{"compound": "Xe (100) on top of CdTe (100)", "method": "r²SCAN+rVV10", "work of separation [J/m²]": 0.131, "shortest distance across [Å]": 4.18, "interface dipole [eV]": -0.141}
{"compound": "GaP (110) on top of cubic ZnS (110)", "method": "r²SCAN+rVV10", "work of separation [J/m²]": 1.67, "shortest distance across [Å]": 2.32, "interface dipole [eV]": 0.0397}
{"compound": "TiGa3 (112) on top of HfH2 (101)", "method": "r²SCAN+rVV10", "work of separation [J/m²]": 2.43, "shortest distance across [Å]": 1.97, "contact potential [eV]": 0.263}
{"compound": "KCl (100) on top of ErNiSb (100)", "method": "r²SCAN+rVV10", "work of separation [J/m²]": 0.717, "shortest distance across [Å]": 2.68, "interface dipole [eV]": -2.50}